CrTaSi (P-62m)
functional: r2SCAN meta-GGA
elastic stiffness C11: 409 GPa
elastic stiffness C12: 150 GPa
elastic stiffness C13: 175 GPa
elastic stiffness C33: 345 GPa
elastic stiffness C44: 178 GPa

Ta2Nb4W (P-1)
functional: r2SCAN meta-GGA
elastic stiffness C45: -6.5 GPa
elastic stiffness C46: -11.9 GPa
elastic stiffness C56: 1.2 GPa